DFT results

hexagonal VFe<sub>3</sub>GeTe<sub>2</sub> [No. 194] by r2SCAN+rVV10 -> mass density 7.41 g cm⁻³, decomposition energy (negative if stable) 147 meV/atom, cohesion energy 4.25 eV atom⁻¹, N(E<sub>F</sub>) 0.41 per eV per atom